DFT results

BiPF10 (space group P-1, triclinic); PBE+D3(BJ); volume of the conventional unit cell 178.6 Å³; number of formula units Z 1
PbSn3Te4 (space group Pm-3m, cubic); r2SCAN+rVV10; unit cell volume (8 atoms) 259.3 Å³
Ge2In2S5 (space group P-3m1, trigonal); rVV10; unit cell volume 204.8 Å³; number of atoms in the cell 9
Cs2CaCd2Se4 (space group C2/m, monoclinic); r2SCAN+D3(BJ)-ATM; volume of the unit cell 572.1 Å³; number of formula units Z 2
PbGe2Si5 (space group I-42m, tetragonal); r2SCAN; unit cell volume (Z = 2) 364.2 Å³
RbTlUBr6 (space group P-31c, trigonal); r2SCAN+U; cell volume (Z = 2) 770.2 Å³; volume per atom 42.79 Å³
Ti4Ir3 (space group P-1, triclinic); r2SCAN; cell volume 209.0 Å³; number of formula units Z 2
La2Lu4CuAg (space group I4mm); optPBE-vdW; volume of the conventional unit cell (16 atoms) 442.9 Å³